Task: estimate the r²SCAN+rVV10 result for monoclinic La6PtSe3S2 [C2/m, #12].
Answer: dip position in the reflection spectrum 530 nm and dip reflectivity R_dip 13 %